First-principles data

Q: What does PET-OMat-S (machine-learned potential) give for cooperite (PtS)?
A: The cell volume is 76.08 Å³ and the number of formula units Z is 2.

Q: What does DFT (PBEsol) give for MgCd3S2Se2 (R3m)?
A: The cell volume (hexagonal axes) is 490.8 Å³ and the number of formula units Z is 3.

Q: What does r2SCAN meta-GGA give for TiCu2Si (F-43m)?
A: The cell volume is 207.1 Å³ and the number of formula units Z is 4.

Q: What does r2SCAN meta-GGA give for NaCuTe (F-43m)?
A: The cell volume is 259.7 Å³ and the number of atoms in the cell is 12.

Task: estimate the DFT-LDA result for SrRh2P2 (I4/mmm).
Answer: cell volume (Z = 2) 175.0 Å³

Task: estimate the r2SCAN meta-GGA result for LaCu2BiS4 (P2/m).
Answer: cell volume (8 atoms) 167.9 Å³

Task: estimate the PET-OMat-S (machine-learned potential) result for MnSTe (F-43m).
Answer: cell volume 929.5 Å³ and number of atoms in the cell 48

Task: estimate the PET-OMat-S (machine-learned potential) result for Fe3CoNi8 (P2/m).
Answer: cell volume (Z = 1) 132.0 Å³

Task: estimate the PBE+U result for LaBi2O4Cl (P4/mmm).
Answer: cell volume 147.1 Å³ and number of formula units Z 1

Task: estimate the PET-MAD-S 1.6+D3(BJ) (machine-learned potential) result for Zn2PN3 (Cmc2_1).
Answer: cell volume (24 atoms) 247.7 Å³

Q: What does r2SCAN meta-GGA give for HoMo2SbO9 (C2/c)?
A: The cell volume is 1602 Å³ and the number of formula units Z is 8.

Task: estimate the MACE-MPA-0 (machine-learned potential) result for klockmannite CuSe.
Answer: cell volume (Z = 6) 247.0 Å³